When the calcium manganese oxide CaMnO2 in #227 (double counting: following, kelvin: 600) is calculated with PBEsol+DMFT at 600 K, paramagnetic, the gap of the paramagnet by DMFT is 4.4 eV, the paramagnet's largest lasting local moment along one axis by DMFT is 4.9 μB and the largest instantaneous local moment along one axis by DMFT is 4.87 μB.